DFT results

Compound & Symmetry & Theory & Result \\
\hline
GaGeSb & P$\bar{3}$m1 & r²SCAN+rVV10 & unit cell volume (6 atoms) 159.8 Å³ \\
MgHgO$_{2}$ & C2/c & DFT (r2SCAN) & unit cell volume 208.9 Å³; number of formula units Z 4 \\
Ca$_{4}$AsSe$_{2}$Cl & I4/mmm & SCAN+rVV10 & unit cell volume (Z = 2) 412.7 Å³ \\
CuZn$_{4}$O$_{5}$ & I$\bar{4}$ & r²SCAN+U+rVV10 & unit cell volume (Z = 2) 229.8 Å³ \\
RhIr$_{3}$S$_{6}$ & R3 & hybrid DFT (HSE06) & unit cell volume (hexagonal axes, Z = 3) 484.8 Å³ \\
Ta$_{4}$CN & C2/m & r²SCAN+D3(BJ) & unit cell volume (12 atoms) 161.2 Å³ \\
rocksalt barium sulfide & - & PET-MAD-S 1.6 (machine-learned potential) & unit cell volume (8 atoms) 264.6 Å³; volume per atom 33.07 Å³ \\
HgZnTe$_{2}$ & P3m1 & PET-OMat-S (machine-learned potential) & unit cell volume 132.5 Å³; number of atoms in the cell 4 \\
Ca$_{2}$PN$_{3}$ & Cmce & r²SCAN+U+rVV10 & unit cell volume (Z = 8) 596.2 Å³ \\
MnAg$_{2}$Sn & Fm$\bar{3}$m & r²SCAN+rVV10 & unit cell volume 290.2 Å³; number of formula units Z 4 \\
Si$_{3}$As$_{4}$ & Fd$\bar{3}$m & PET-OMat-S (machine-learned potential) & unit cell volume (Z = 8) 1146 Å³ \\
MgGe2Si6Se2 & P-3m1 & r²SCAN+rVV10 & unit cell volume (Z = 1) 235.1 Å³ \\
CsTh$_{6}$Al$_{7}$Ge$_{2}$Si$_{9}$ & Amm2 & DFT (r2SCAN) & unit cell volume 1094 Å³; number of atoms in the cell 50 \\
InCu7O4 & R-3m & DFT (PBE) & unit cell volume (hexagonal axes) 523.9 Å³; number of atoms in the cell 36 \\
AgMn$_{3}$CrSe$_{5}$ & P3m1 & DFT (r2SCAN) & unit cell volume (10 atoms) 233.8 Å³; volume per atom 23.38 Å³ \\
ZrWN2 & P-6m2 & revTPSS & unit cell volume (Z = 1) 43.70 Å³; volume per atom 10.93 Å³ \\
ScBiSe3 & P21/m & SevenNet-l3i5 (machine-learned potential) & unit cell volume (Z = 2) 290.6 Å³; volume per atom 29.06 Å³ \\
Hf$_2$Sc$_3$NaCs$_2$S$_{10}$ & Cm & r²SCAN+rVV10 & unit cell volume (36 atoms) 961.9 Å³; volume per atom 26.72 Å³ \\
LaZnIn & P63mc & PET-MAD-S 1.6 (machine-learned potential) & unit cell volume 153.7 Å³; number of formula units Z 2 \\
Tc$_3$HfCu$_3$CaO$_{12}$ & R-3 & r²SCAN+U & unit cell volume (hexagonal axes, Z = 3) 649.2 Å³; volume per atom 10.82 Å³ \\
MgZrN2 & R-3m & DFT (r2SCAN) & unit cell volume (hexagonal axes, 12 atoms) 137.5 Å³ \\
Pb2CdS3 & P-3m1 & PET-OMAD-S (machine-learned potential) & unit cell volume 141.4 Å³; number of formula units Z 1; volume per atom 23.56 Å³ \\
Ba$_{5}$Ga & P4/mmm & DFT (r2SCAN) & unit cell volume (Z = 1) 327.9 Å³ \\
TaV$_{2}$ Laves phase & Fd$\bar{3}$m & BEEF-vdW & unit cell volume 363.4 Å³; number of atoms in the cell 24; volume per atom 15.14 Å³ \\